Simulation summary

With TM, we obtain for rock-salt indium nitride (Fm-3m, no. 225) a conventional cell volume of 101.1 Å³ and a number of atoms in the cell of 8. Calculations on WMo7 (P2/m, no. 10) with LDA yield a conventional cell volume of 121.5 Å³, a number of formula units Z of 1 and a volume per atom of 15.19 Å³. Calculations on Ru5CoNi2 (I4/mmm) with PBEsol yield a conventional cell volume of 196.9 Å³, a number of formula units Z of 2 and a volume per atom of 12.31 Å³. Calculations on YRuGa (P-62m) with r²SCAN+SOC yield a conventional cell volume (9 atoms) of 166.3 Å³. With optPBE-vdW, we obtain for Sr3Zn3SiGe2 (R32, no. 155) a conventional cell volume (hexagonal axes, 27 atoms) of 677.0 Å³. Calculations on Zr2NbPd (P4/mmm) with r²SCAN yield a conventional cell volume of 77.26 Å³, a number of formula units Z of 1 and a volume per atom of 19.32 Å³. With PBEsol, we obtain for Mg6S2Se3Te (Pm, no. 6) a conventional cell volume of 311.1 Å³, a number of atoms in the cell of 12 and a volume per atom of 25.93 Å³. With LDA, we obtain for TiGe2O6 (P-31m, no. 162) a conventional cell volume (Z = 1) of 85.78 Å³.